Within PBEsol, the tantalum nickel arsenide TaNi2As2 [P-3m1] is found to have a unit-cell volume (Z = 1) of 74.28 Å³.
Within r2SCAN, Cu2AlBSe4 [I-4] is found to have a unit cell volume (Z = 2) of 307.2 Å³ and a volume per atom of 19.20 Å³.
the molybdenum osmium boride Mo2OsB2 [Pnnm] was studied in r2SCAN, where its volume of the conventional unit cell equals 221.8 Å³ and its number of atoms in the cell equals 20.
Within r2SCAN, the hafnium zirconium carbide Hf2Zr2C3 [P4/mmm] is found to have a unit cell volume (Z = 1) of 101.1 Å³.
the lanthanum vanadium carbide La2V2C3 [C2/m] was studied in WC, where its unit cell volume (14 atoms) equals 219.9 Å³.
the Hf-Pb compound HfPb2 [P21/m] was studied in HSE06, where its unit cell volume (6 atoms) equals 149.7 Å³.
the magnesium titanium chloride MgTiCl6 [P-31m] was studied in r2SCAN+U+rVV10, where its unit cell volume equals 199.0 Å³ and its number of formula units Z equals 1.
Within optB88-vdW, Sn2PtS5Se [P3m1] is found to have a unit cell volume (9 atoms) of 200.7 Å³.
CdHg4S2Se3 [Imm2] was studied in r2SCAN, where its volume of the conventional unit cell equals 559.4 Å³ and its number of formula units Z equals 2.
Within rVV10, GeGa4STe6 [P-3m1] is found to have a conventional cell volume (12 atoms) of 327.7 Å³ and a volume per atom of 27.31 Å³.
Within r2SCAN+D3(BJ), GeSeTe [P1] is found to have a volume of the conventional unit cell of 180.8 Å³, a number of formula units Z of 2 and a volume per atom of 30.13 Å³.
HgZn3TeS3 [Cm] was studied in Stillinger-Weber (force field), where its cell volume equals 374.2 Å³ and its number of atoms in the cell equals 16.